Simulation summary

| compound | space group | case | functional | remark | formation energy for E<sub>F</sub> in the middle of the band gap [eV] |
|---|---|---|---|---|---|
| La3CuGeS7 | P63 | F on S's site, site 6c at 0.11 0.59 0.73, in the growth that favours it most | r2SCAN with HSE06 band edges | - | 1.39 |
| ordered Hf<sub>0.5</sub>Zr<sub>0.5</sub>O<sub>2</sub> | P2<sub>1</sub> | H interstitial (H<sub>i</sub>), growth conditions giving the lowest defect formation energy | r2SCAN with HSE06 band edges | further charges may be stable | 0.98 |
| triclinic La<sub>4</sub>Zr<sub>3</sub>O<sub>12</sub> | P1 | Zr-on-La antisite (Zr<sub>La</sub>), lattice site 1a (0.56 0.09 0.26), growth environment most favourable for its incorporation | r2SCAN with HSE06 band edges | - | -1.06 |
| rhombohedral magnesium cyanamide (MgCN<sub>2</sub>) | R-3m | Cu interstitial (Cu<sub>i</sub>), growth conditions giving the lowest defect formation energy | r2SCAN with HSE06 band edges | - | 3.93 |
| tetragonal Cu<sub>4</sub>SiP<sub>8</sub> | I4<sub>1</sub>/a | C replacing P (C<sub>P</sub>), 16f (0.15, 0.48, 0.1), growth conditions giving the lowest defect formation energy | r2SCAN with HSE06 band edges | - | 1.53 |
| CuAu-ordered GaAlN2 | P-4m2 | Mg on Al's site, in the growth that favours it most | r2SCAN with HSE06 band edges | further charges may be stable | 0.93 |
| monoclinic ordered AgGaTe<sub>0.5</sub>Se<sub>1.5</sub> | C2 | vacant Te site (Va<sub>Te</sub>), growth conditions giving the lowest defect formation energy | r2SCAN+rVV10 with HSE06 band edges | - | 2.17 |
| rhombohedral thallium bismuth sulfide (TlBiS<sub>2</sub>) | R-3m | vacant Bi site (Va<sub>Bi</sub>), growth conditions giving the lowest defect formation energy | r2SCAN+rVV10 with HSE06 band edges | further charges may be stable | 0.49 |
| orthorhombic calcium bismuth tantalate (CaBi<sub>2</sub>Ta<sub>2</sub>O<sub>9</sub>) | Cmc2<sub>1</sub> | Dy replacing Ca (Dy<sub>Ca</sub>), growth conditions giving the lowest defect formation energy | r2SCAN with HSE06 band edges | further charges may be stable | -0.49 |
| kesterite copper zinc germanium sulfide | I-4 | vacant Cu site (Va<sub>Cu</sub>), 2c site (0, 0.5, 0.25), most favorable growth conditions for this defect | r2SCAN with HSE06 band edges | - | -0.03 |
| Ag2BeSiSe4 | I-4 | Li on Be's site, in the growth that favours it most | r2SCAN with HSE06 band edges | - | -0.13 |
| monoclinic Li<sub>2</sub>SnSe<sub>3</sub> | Cc | F replacing Se (F<sub>Se</sub>), lattice site 4a (0.29 0.42 0.9), growth environment most favourable for its incorporation | r2SCAN+rVV10 with HSE06 band edges | - | 1.26 |
| monoclinic Ac<sub>3</sub>Si<sub>2</sub>S<sub>8</sub>I | C2/c | Mg replacing Ac (Mg<sub>Ac</sub>), 8f (0.2, 0.38, 0.68), growth conditions giving the lowest defect formation energy | r2SCAN+rVV10 with HSE06 band edges | - | 1.04 |
| triclinic ordered GeSe<sub>0.875</sub>S<sub>0.125</sub> | P-1 | vacant S site (Va<sub>S</sub>), growth conditions giving the lowest defect formation energy | r2SCAN+rVV10 with HSE06 band edges | further charges may be stable | 1.86 |
| BaAgSF | P4/nmm | interstitial H, in the growth that favours it most | r2SCAN with HSE06 band edges | further charges may be stable | 1.66 |
| orthorhombic Dy<sub>2</sub>ZnS<sub>4</sub> | Pnma | Zr replacing Dy (Zr<sub>Dy</sub>), lattice site 4a (0 0 0), growth environment most favourable for its incorporation | r2SCAN with HSE06 band edges | - | -0.11 |